Simulation summary

| Compound | Symmetry | Case | Method | Formation energy with Fermi level in mid gap [eV] |
|---|---|---|---|---|
| La2SiO5 | C2/c, no. 15 | substitutional Al impurity at the Si site, at the defect's most favorable μ limit | r2SCAN with HSE06 band edges | 0.23 |